Calculated properties

PET-OMat-S (machine-learned potential) gives rhombohedral Hg<sub>3</sub>ZnSe<sub>2</sub>Te<sub>2</sub> (space group R3m, #160) a volume of the unit cell (hexagonal axes) of 767.9 Å³, a number of formula units Z of 3 and a volume per atom of 31.99 Å³.
DFT-PBE gives monoclinic Zn<sub>2</sub>As<sub>2</sub>O<sub>7</sub> (space group C2/m, #12) a volume of the unit cell (22 atoms) of 275.1 Å³.
vdW-DF3-opt2 gives trigonal DyAgS<sub>2</sub> (space group P-3m1, #164) a volume of the unit cell of 84.12 Å³ and a number of atoms in the cell of 4.
DFT-PBEsol predicts that Nb6CuP2 (space group P-62m) has a volume of the unit cell (9 atoms) of 140.8 Å³.
DFT (r2SCAN) gives monoclinic CsAgZrS<sub>3</sub> (space group P2<sub>1</sub>/m, #11) a volume of the unit cell of 316.4 Å³ and a number of formula units Z of 2.
GFN1-xTB (tight binding) gives monoclinic SnSi<sub>4</sub> (space group C2, #5) a volume of the unit cell of 470.7 Å³ and a number of formula units Z of 4.
SevenNet-0 (machine-learned potential) gives cubic Ta<sub>6</sub>PdPt (space group Pm-3, #200) a volume of the unit cell (Z = 1) of 140.8 Å³.
DFT (r2SCAN) gives tetragonal LaPtGe (space group I4<sub>1</sub>md, #109) a volume of the unit cell (12 atoms) of 276.4 Å³.
DFT (r2SCAN) predicts that Y2MgCo2 (space group Cmmm) has a volume of the unit cell of 217.3 Å³, a number of atoms in the cell of 10 and a volume per atom of 21.73 Å³.
PET-OMat-S (machine-learned potential) gives tetragonal Sn<sub>2</sub>SiGe<sub>3</sub> (space group I-4m2, #119) a volume of the unit cell of 324.8 Å³, a number of formula units Z of 2 and a volume per atom of 27.07 Å³.
DFT (r2SCAN) predicts that hexagonal YMgSi (space group P-62m, #189) has a volume of the unit cell (9 atoms) of 194.5 Å³ and a volume per atom of 21.61 Å³.
DFT-PBEsol gives RbAuS (space group Cmcm) a volume of the unit cell (Z = 4) of 352.6 Å³.
DFT-PBE gives tetragonal HfZrGe<sub>2</sub>O<sub>8</sub> (space group I-4m2, #119) a volume of the unit cell of 288.3 Å³, a number of formula units Z of 2 and a volume per atom of 12.01 Å³.
DFT-PBEsol predicts that Ba2OsBiO6 (space group R-3) has a volume of the unit cell (hexagonal axes, 30 atoms) of 455.4 Å³ and a volume per atom of 15.18 Å³.
DFT-PBE gives cubic NbW (space group Pm-3m, #221) a volume of the unit cell (Z = 1) of 33.99 Å³.
optB88-vdW predicts that cubic Na<sub>4</sub>Cl<sub>3</sub>F (space group Pm-3m, #221) has a volume of the unit cell (8 atoms) of 163.1 Å³.